Simulation summary

GGA-PBEsol predicts that gamma-Nb4N3 (I4/mmm) has a rigidity modulus of 155 GPa and a Young's modulus of 398 GPa.